Simulation summary

crystal  space group  method  result
YSc12Al3  P4/mmm  r2SCAN  nearest neighbours (Sc–Al) 3.13 Å; nearest neighbours (Sc–Sc) 3.13 Å; nearest neighbours (Y–Sc) 3.18 Å
Li3FeRhO5  P-1  r²SCAN+U  nearest neighbours (Rh–O) 1.96 Å; nearest neighbours (Fe–O) 1.97 Å; nearest neighbours (Li–O) 2.06 Å